Computed values

[r2SCAN] Mo2Se3S in R3m, rhombohedral: volume of the conventional unit cell (hexagonal axes) = 759.2 Å³, number of formula units Z = 6
[PET-MAD-S 1.6+D3(BJ) (machine-learned potential)] aluminum gallium phosphide Al3GaP4 in P6_3mc, hexagonal: unit-cell volume = 323.7 Å³, number of formula units Z = 2
[LDA] Rb3Al2GaBi3H3 in R3, rhombohedral: unit cell volume (hexagonal axes, 36 atoms) = 930.9 Å³
[HSE06] lithium niobium oxide Li3NbO4 in I-43m, cubic: cell volume V = 590.1 Å³, number of atoms in the cell = 64